Calculated properties

r2SCAN+U gives Cu$_{2}$O$_{5}$Rb$_{3}$ (Cmcm) a volume of the conventional unit cell (40 atoms) of 864.8 Å³.

BLYP predicts that AgAu$_{2}$Sn (P$\bar{6}$m2) has a unit cell volume of 98.09 Å³ and a number of formula units Z of 1.

r2SCAN meta-GGA gives Ca$_{3}$O$_{4}$Y (Pm$\bar{3}$m) a cell volume V (Z = 1) of 109.3 Å³.

r2SCAN meta-GGA predicts that Zn2SiGePAs3 (P1) has a volume of the conventional unit cell of 170.4 Å³ and a number of formula units Z of 1.